First-principles data

Task: estimate the linear response in r²SCAN result for NbZn2Al (space group P4/mmm).
Answer: EPC constant λ 0.14

Task: estimate the linear response in r²SCAN result for tetragonal Y₄ZrN₅ (space group I4/m, no. 87).
Answer: EPC constant λ 0.35